Calculated properties

LDA gives RuCu2Al (F-43m) (on the lattice of NiCu2Al) (remark: doubtful) a density of states within about 0.2 eV of the Fermi level of 0.322 states/eV per atom.

PBEsol predicts that trigonal MoRu (P-3m1, No. 164) (at the lattice parameters of RuIr) has a density of states within about 0.2 eV of the Fermi level of 0.874 states/eV per atom, a mean Fermi velocity of 4.545 10⁵ m/s, a Drude plasma energy (mean over directions) of 6.897 eV, a Drude plasma energy (in the basal plane) of 7.490 eV, a Drude plasma energy (along c) of 5.521 eV and a resistivity times mean free path, ρλ (mean over directions) of 6.052 10⁻¹⁶ Ω m².

PBEsol gives cubic Ru2P (Fm-3m, No. 225) a density of states within about 0.2 eV of the Fermi level of 1.216 states/eV per atom, a mean Fermi velocity of 5.035 10⁵ m/s, a shear modulus (Hill average) of 56.76 GPa, a Young's modulus (Hill average) of 159.2 GPa, an elastic constant C11 of 458.4 GPa and an elastic constant C12 of 177.8 GPa.

LDA (VWN) predicts that ZrHf3C4 (Pmmm) has a density of states within about 0.2 eV of the Fermi level of 0.147 states/eV per atom.

r²SCAN gives a (100) film of TaW (about 10 Å thick) a density of states within about 0.2 eV of the Fermi level of 1.142 states/eV per atom.

PBE predicts that trigonal Rh2AgRu (P3m1, No. 156) (at the lattice parameters of RuAgCu2) has a density of states within about 0.2 eV of the Fermi level of 1.329 states/eV per atom and a mean Fermi velocity of 3.063 10⁵ m/s.

PBE predicts that cubic MnSe (Fm-3m, No. 225) (at the lattice parameters of MnS) has a density of states within about 0.2 eV of the Fermi level of 0.632 states/eV per atom, a mean Fermi velocity of 5.844 10⁵ m/s, a spin polarisation near the Fermi level of -28.39 % and a largest spin moment on one atom of 3.800 μB.

PBE gives L11 PtCu (R-3m) (+3% biaxial strain in the (0001) plane) (remark: doubtful) a density of states within about 0.2 eV of the Fermi level of 0.524 states/eV per atom and a mean in-plane stress, positive in tension of 9.047 GPa.

PBEsol gives rhombohedral Nb3Ta3Ge2 (R32, No. 155) (+1.5% axial strain along [0001] at fixed cross-section) a density of states within about 0.2 eV of the Fermi level of 1.216 states/eV per atom, an energy relative to the unstrained cell of 2.840 meV/atom and a uniaxial stress, positive in tension of 3.912 GPa.

RPBE gives the L12 PtCu3 (111) surface (4.3 Å thick film) (remark: doubtful) a density of states within about 0.2 eV of the Fermi level of 0.454 states/eV per atom.

revPBE gives B11 AuTi a density of states within about 0.2 eV of the Fermi level of 0.521 states/eV per atom and a mean Fermi velocity of 4.253 10⁵ m/s.

r²SCAN predicts that alpha-Sn (Fd-3m) (-0.8% biaxial strain in the (110) plane) has a density of states within about 0.2 eV of the Fermi level of 0.029 states/eV per atom, an energy relative to the unstrained cell of 1.282 meV/atom and a mean in-plane stress, positive in tension of -0.722 GPa.

LDA predicts that tetragonal Cr2Nb2CN (P4mm, No. 99) has a density of states within about 0.2 eV of the Fermi level of 0.398 states/eV per atom, a shear modulus (Hill average) of 177.6 GPa, a Young's modulus (Hill average) of 448.4 GPa, an elastic constant C11 of 571.4 GPa, an elastic constant C12 of 246.8 GPa and an elastic constant C13 of 159.6 GPa.

LDA gives tetragonal TaTiSi2 (P4/mmm, No. 123) a density of states within about 0.2 eV of the Fermi level of 0.651 states/eV per atom.

r²SCAN gives Heusler AlPd2Zr a density of states within about 0.2 eV of the Fermi level of 0.639 states/eV per atom and a mean Fermi velocity of 4.491 10⁵ m/s.

r2SCAN+SOC gives CsCl-type AlRh (at the lattice parameters of RhGa) a density of states within about 0.2 eV of the Fermi level of 0.285 states/eV per atom and a mean Fermi velocity of 5.564 10⁵ m/s.

PBE predicts that cubic GaRu (Pm-3m, No. 221) (at the lattice parameters of RuSi) has a density of states within about 0.2 eV of the Fermi level of 0.820 states/eV per atom and a mean Fermi velocity of 5.080 10⁵ m/s.

r²SCAN gives Rb (I4/mmm) a density of states within about 0.2 eV of the Fermi level of 0.824 states/eV per atom, a mean Fermi velocity of 8.181 10⁵ m/s, a Drude plasma energy (mean over directions) of 3.826 eV, a Drude plasma energy (in the basal plane) of 3.823 eV, a Drude plasma energy (along c) of 3.832 eV and a resistivity times mean free path, ρλ (mean over directions) of 26.39 10⁻¹⁶ Ω m². When Rb (Im-3m) is measured, the plasma energy is 3.65 eV (from optical plasma edge, core polarisation neglected).

r2SCAN+rVV10 gives antiperovskite AlTi3C a density of states within about 0.2 eV of the Fermi level of 0.555 states/eV per atom.

AM05 predicts that tetragonal ZrHfGeSi (P4/mmm, No. 123) has a density of states within about 0.2 eV of the Fermi level of 0.244 states/eV per atom and a mean Fermi velocity of 4.083 10⁵ m/s.

PBE predicts that rhombohedral NbHfC2 (R-3m, No. 166) has a density of states within about 0.2 eV of the Fermi level of 0.336 states/eV per atom and a mean Fermi velocity of 6.105 10⁵ m/s.

PBE gives tetragonal Nb4HfN5 (I4/mmm, No. 139) (at a pressure of 3 GPa) a density of states within about 0.2 eV of the Fermi level of 0.373 states/eV per atom.

BLYP gives rock-salt YSb (Fm-3m) a density of states within about 0.2 eV of the Fermi level of 0.128 states/eV per atom, a Drude plasma energy (mean over directions) of 2.033 eV and a resistivity times mean free path, ρλ (mean over directions) of 75.99 10⁻¹⁶ Ω m².

vdW-DF-C09 predicts that cubic InAg2Mg (Fm-3m, No. 225) has a density of states within about 0.2 eV of the Fermi level of 0.209 states/eV per atom and a mean Fermi velocity of 13.89 10⁵ m/s.